First-principles data

Na$_4$P$_2$S$_7$ (Cm, monoclinic) by r²SCAN+rVV10 → volume of the conventional unit cell 572.5 Å³, number of formula units Z 2
Sc$_4$Te$_5$Se (C2/m, monoclinic) by r²SCAN+rVV10 → volume of the conventional unit cell 569.2 Å³, number of formula units Z 2